According to r2SCAN meta-GGA, LaZnSn2 (P4/nmm, #129) has a partial DOS of La 5d states at E_F per eV and La atom of 0.57, a partial DOS of La 4f states at E_F per eV and La atom of 0.095, a partial DOS of Zn 3d states at E_F per eV and Zn atom of 0.008, a partial DOS of Sn 5s states at E_F per eV and Sn atom of 0.031 and a partial DOS of Sn 5p states at E_F per eV and Sn atom of 0.41.
At the r2SCAN meta-GGA level, LiNiCr4Se8 (F-43m, #216) shows a partial DOS of Ni 3d states at E_F per eV and Ni atom of 1.53, a partial DOS of Cr 3d states at E_F per eV and Cr atom of 0.13 and a partial DOS of Se 4p states at E_F per eV and Se atom of 0.15.